Calculated properties

According to GGA-PBEsol, cubic titanium disulfide (Fd-3m) (-1.5% isotropic strain within the (110) plane) (remark: without LO-TO splitting) has a highest phonon wavenumber at q = 0 (without LO–TO splitting) of 387 cm⁻¹.

According to r²SCAN, hexagonal KPuO2 (P63/mmc) has a distance to the convex hull of 5 meV/atom, an energy of cohesion of 5.16 eV/atom, a density of 7.52 g/cm^3 and a heat of formation with spin-orbit effects included of -2.699 eV/atom.

At the r²SCAN level, orthorhombic Ca4Al3Ge (Pmm2) shows a compression modulus of 39 GPa.

According to r²SCAN, triclinic Hf3TiO8 (P-1) (600 K) has a median heat-carrier MFP of 8.4 nm, a median group velocity of heat-carrying phonons of 2.9 km s⁻¹ and a median phonon lifetime (heat-carrying modes) of 2.7 ps.

When Zr2Al (phase not stated) is measured, the density is 5.654 g/cm³ (X-ray density). According to r²SCAN, orthorhombic Zr2Al (Cmcm) has a density of 5.608 g/cm^3, an average nearest-neighbor distance ⟨dNN⟩ of 2.982 angstrom, a lattice parameter a of 3.215 angstrom, a unit-cell edge length b of 15.45 angstrom, a unit-cell parameter c of 4.996 angstrom and an average distance from Zr to its 12 nearest neighbors of 3.091 angstrom.

According to r2SCAN+rVV10, the (010) monoclinic AgSn2Sb3 surface (Cc) (terminated by a half layer of Sn2Sb2 over AgSnSb2) has a work function of 4.76 eV.

At the r2SCAN+rVV10 level, a-B0.08C0.86H0.06 (3.199 g/cc) (remark: a learned potential made the glass; the glass is under strong stress; this method failed its lab check; its conductivities tend to be low) shows an Allen-Feldman thermal conductivity at room temperature of 2.30 W/(m·K) and a coefficient of thermal diffusivity at room temperature of 1.12 mm²/s.

According to r²SCAN, Mg3Ga4Al4 (Immm) has a compression modulus of 65 GPa.